Computed values

Q: What does r²SCAN+rVV10 give for CsNaSrCl4 in P21/m?
A: The E above hull is 92 meV/atom, the cohesion energy is 3.76 eV per atom and the D_calc is 2.86 g/cm³.

Q: What does HSE06 give for CuSF in P-1?
A: The electronic contribution to the dielectric constant is 8.59, the refractive index is 2.93, the birefringence is 0.925, the sub-gap reflectivity R is 0.241 and the electronic polarisability is 7.25 Å³ per formula unit.

Task: estimate the OFR2 result for SrPb4Se5 in Immm (remark: doubtful).
Answer: CBM effective mass 0.34 m_e

Q: What does HSE06 give for the (111) face of LaGaOS2 in Pbcm (outermost layer GaS2, subsurface O, from the bulk band edges)?
A: The valence band maximum below the vacuum level is 6.29 eV.

Q: What does r²SCAN with HSE06 band edges give for the point defect Nb_Hf in K2HfH6 in P-62m?
A: The ZPL position for hole capture by a center of charge 0 is 3.79 eV, the relaxation energy E_rel (hole capture, initial charge 0) is 0.46 eV, the mean phonon energy Eph for capture of a hole by the 0 charge state is 141 meV, the classical energy barrier for hole capture by multiphonon emission at charge 0 is 6.03 eV, the PL peak position for radiative hole capture by the 0 charge state is 3.33 eV and the PL FWHM (300 K, hole capture, initial charge 0) is 0.60 eV.

Q: What does r2SCAN give for RbK2PtO2 in Pnnm?
A: The effective electron mass in the c direction is 9.1 m_e, the electron effective mass along [100] is 11 m_e and the electron mass parallel to the b-axis is 19 m_e.

Task: estimate the r2SCAN result for YCu8In3 in R3m.
Answer: PDOS(EF) of yttrium 4d orbitals per eV per atom of Y 0.26, PDOS(EF) of copper 3d orbitals per eV per atom of Cu 0.061, PDOS(EF) of indium 5s orbitals per eV per atom of In 0.047 and PDOS(EF) of indium 5p orbitals per eV per atom of In 0.27

Q: What does rev-vdW-DF2 give for a 2D sheet of stannic oxide (SnO2) in P-3m1 (1 layer)?
A: The surface electron affinity χ is 6.00 eV.
Measurements on SnO2 (P42/mnm) find a surface electron affinity of 5 eV.

Q: What does r2SCAN give for Mg2TiSn in P4/mmm?
A: The unsigned on-site spin magnetic moment (Ti, w/ SOC) is 1.38 Bohr magnetons.

Q: What does r²SCAN+U give for Cs2V3O8 in P4bm?
A: The D_calc is 3.75 g/cm³ and the formation energy with respect to competing phases is -8 meV/atom.

Task: estimate the r2SCAN result for Ti3VZn2 in Cmmm.
Answer: PDOS(EF) of titanium 3d orbitals per eV per atom of Ti 0.69, PDOS(EF) of vanadium 3d orbitals per eV per atom of V 0.48 and PDOS(EF) of zinc 3d orbitals per eV per atom of Zn 0.013

Task: estimate the r²SCAN+rVV10 result for NaAg2PtBr8 in P2/m.
Answer: Na-site Vzz 0.43 ×10²¹ V/m², (Vxx − Vyy)/Vzz at the Na site 0.76, magnitude of the Na quadrupole coupling constant 1.08 MHz, highest-frequency Na NQR line 0.589 MHz, Ag-site Vzz -2.97 ×10²¹ V/m² and (Vxx − Vyy)/Vzz at the Ag site 0.14

Q: What does r²SCAN+rVV10 give for Pm-3m CoGa(110) on I4/mcm TiSb2(101)?
A: The ideal work of separation (W_sep) is 1.95 J/m², the minimum interfacial distance is 2.46 Å and the contact potential difference Φ(film) − Φ(substrate) is 0.69 eV.

Q: What does r2SCAN give for Nb2Pd3Se8 in Pbam?
A: The enthalpy of formation is -0.73 eV per atom.

Task: estimate the r²SCAN+U result for Li3Cr2(PO4)2F2 in P-1.
Answer: P–O nearest-neighbor distance 1.53 Å, Li–F nearest-neighbor distance 1.86 Å, Cr–F nearest-neighbor distance 1.92 Å and Cr–O nearest-neighbor distance 1.98 Å

Q: What does PET-OMat-S (machine-learned potential) give for Hg4STe3 in R3m?
A: The enthalpy of formation is -0.12 eV per atom.

Q: What does SevenNet-l3i5 (machine-learned potential) give for antiperovskite Sr3NSb in Pm-3m (-3% biaxial strain in the (001) plane, other dimensions held)?
A: The energy relative to the unstrained structure is 20.21 meV/atom and the avg. in-plane stress (+ = tension) is -4.078 GPa.

Task: estimate the r2SCAN result for SrLaAuS3 in Cmcm.
Answer: band gap pressure coefficient 25.3 meV/GPa, calculated band gap volume deformation potential -1.31 eV, calculated hydrostatic deformation potential of the lowest direct gap (dE/d ln V) -1.31 eV and hydrostatic bulk modulus 51.7 GPa

Q: What does r2SCAN give for Pt2AgSn4 in R-3m?
A: The enthalpy of formation is -0.36 eV per atom.

Task: estimate the r²SCAN+rVV10 result for CSb3 in Pmma.
Answer: magnetic moment 0.00 μ_B/atom

Q: What does r²SCAN+rVV10 give for C12H12Cl4N2O2Pu in P-1?
A: The stiffness coefficient c24 is 3.9 GPa, the stiffness coefficient c25 is -2.3 GPa, the stiffness coefficient c26 is 2.7 GPa, the stiffness coefficient c34 is 3.1 GPa, the stiffness coefficient c35 is -3.6 GPa and the stiffness coefficient c36 is 2.7 GPa.

Task: estimate the HSE06 result for NaLi4Mg4Zn5BeAl5Te20 in I-4.
Answer: calculated Eg^SOC 2.47 eV

Task: estimate the HSE06 result for the random-alloy phase of MoSeS in P63/mmc.
Answer: energy gap Eg (VBM → CB at K) 1.52 eV

Q: What does r2SCAN give for Hf3ZrO8 in P1 (remark: signs depend on the cell's orientation)?
A: The purely electronic Pockels coefficient r32 is -0.84 pm/V, the purely electronic Pockels coefficient r22 is 1.35 pm/V, the purely electronic Pockels coefficient r12 is -0.45 pm/V, the purely electronic Pockels coefficient r43 is -0.84 pm/V, the purely electronic Pockels coefficient r61 is -0.47 pm/V and the purely electronic Pockels coefficient r33 is -0.03 pm/V.

Q: What does r²SCAN+U give for NiIn(BO3)2 in P-1?
A: The stiffness coefficient c24 is 12.7 GPa, the stiffness coefficient c25 is -12.7 GPa, the stiffness coefficient c26 is 4.2 GPa, the stiffness coefficient c34 is -6.6 GPa, the stiffness coefficient c35 is 1.1 GPa and the stiffness coefficient c36 is 0.2 GPa.

Task: estimate the HSE06 result for the point defect v_O in ScVO2(SeO3)2 in P21/c (site 4e at 0.5 0.57 0.97).
Answer: (2+/+) level relative to the valence band maximum 1.56 eV, (2+/+) level's depth below the conduction band minimum 2.40 eV, (+/0) level relative to the valence band maximum 2.40 eV, (+/0) level's depth below the conduction band minimum 1.56 eV, (0/−) level relative to the valence band maximum 2.78 eV and (0/−) level's depth below the conduction band minimum 1.18 eV

Q: What does r2SCAN give for La3Ir2Cu2Si4 in Immm?
A: The 450 nm reflectance is 40 %, the 550 nm reflectance is 45 %, the 633 nm reflectance is 46 % and the 650 nm reflectance is 46 %.

Q: What does r2SCAN give for Pb2Cd2SnSe5 in P-1 (at 4 GPa)?
A: The mean atomic volume is 24.9 Å³/atom.

Q: What does r²SCAN+rVV10 give for bayerite alumina trihydrate in P21/c?
A: The E above hull is 15 meV/atom, the cohesion energy is 4.67 eV per atom and the D_calc is 2.59 g/cm³.
Experimentally, Al(OH)3 (hexagonal AH3) has a density of 2.42 g/cm³.

Q: What does r²SCAN shifted to the HSE06 gap give for RbNaCd3O4 in Cm?
A: The refractive index at 589 nm for light polarized along b is 2.25, the RI at 589 nm (26° from the c axis) is 2.29 and the index of refraction at 19° to the a-axis for a wavelength of 589 nm is 2.40.

Q: What does r²SCAN+U give for CuNiFeF6 in P42nm?
A: The electron DOS mass mde is 5.6 m_e, the conduction band effective density of states Nc at 300 K is 3.3e+20 cm^-3, the energy separation to the next conduction band of the same spin is 0.00 eV, the ΔE from CBM to opposite-spin CBM is 2.52 eV, the mh* is 10 m_e and the effective hole mass for density of states calculations is 12 m_e.

Task: estimate the PBEsol result for ScAuZnIn in F-43m (remark: without LO-TO splitting).
Answer: highest-frequency Γ mode without LO–TO splitting 194 cm-1